First-principles data

tetragonal rutile SnO<sub>2</sub> / LDA / unit cell volume (Z = 2): 71.57 Å³
Mg<sub>3</sub>As<sub>2</sub> in Pn-3m, no. 224 / PBE+D3 / unit cell volume: 231.3 Å³ / number of atoms in the cell: 10
YScNiCu in F-43m, no. 216 / r²SCAN / unit cell volume (16 atoms): 289.6 Å³
ZrRhBi in F-43m, no. 216 / rev-vdW-DF2 / unit cell volume (Z = 4): 263.0 Å³
LaYNb<sub>2</sub>O<sub>8</sub> in C2, no. 5 / PBE / unit cell volume (Z = 2): 323.0 Å³
In<sub>2</sub>Ga<sub>2</sub>AsSb<sub>3</sub> in R3m, no. 160 / MACE-MPA-0 (machine-learned potential) / unit cell volume (hexagonal axes): 752.4 Å³ / number of atoms in the cell: 24
PrHf2F11 in Ibam / r²SCAN / unit cell volume: 854.6 Å³ / number of atoms in the cell: 56 / volume per atom: 15.26 Å³
fluorite-type PtAl<sub>2</sub> / EAM (force field) / unit cell volume: 202.7 Å³ / number of formula units Z: 4